Simulation summary

Ir₃WO₈ (Immm) was studied in TPSS, where its magnetic moment equals 0.26 μB/formula unit.
Mg₂InSbTe₂ (Cmc2₁) was studied in HSE06, where its net moment equals 0.00 μB/formula unit.
Within r2SCAN, NaAlMo₂O₈ (sodium aluminum molybdate) (C2/c) is found to have a magnetic moment of 0.00 μB per formula unit.
Li3Ag3Pb2 (R3m) was studied in r2SCAN, where its magnetic moment equals 0.00 μB/formula unit.
Within r2SCAN, CaPb (P4/mmm) is found to have a net magnetic moment of 0.00 μB per formula unit.
Within LDA, MnTiVS4 (Cm) (remark: other calculations of this phase find no net moment) is found to have a net magnetic moment of 2.28 μB/formula unit.
Within r2SCAN, LiVTc2O6 (R3) is found to have a net magnetic moment of 2.0 μB per formula unit.
GdIr₄B₄ (P4₂/n) was studied in r2SCAN, where its total magnetic moment equals 0.00 μB/formula unit.